First-principles data

VCl (Fm-3m) | DFT-PBEsol (remark: not the ground state) | largest spin moment on one atom 2.825 μB
Li2ZnTiO4 (Pm) | DFT-HSE06 | calculated least direct gap 4.81 eV | density 3.51 g/cm³ | energy above competing phases 90 meV/atom